Crystal & Symmetry & Functional & Result \\
\hline
Li₂O₃Ta & Fddd & r2SCAN shifted to the HSE06 gap & refractive index along the a axis at 589 nm 2.23; refractive index at 589 nm for light polarized along b 2.75; refractive index n in the crystallographic c direction at λ = 589 nm 2.97 \\
C15H14F2O3S & P-1 & r2SCAN+rVV10 shifted to the HSE06 gap & index of refraction at 34° to the a-axis for a wavelength of 589 nm 1.56; principal refractive index at 589 nm (axis inclined 43° to c) 1.86; index of refraction at 589 nm along a principal axis tilted 31° from b 1.90 \\